Simulation summary

Crystal, Functional, Remark, Frozen-ion inverse interfacial capacitance [m²/F], Additional equivalent oxide thickness (EOT) with clamped ions [Å]
cubic ZrO2(110) on Cu(110), r2SCAN+rVV10, an idealized interface; this method failed its lab check, -0.4, -0.2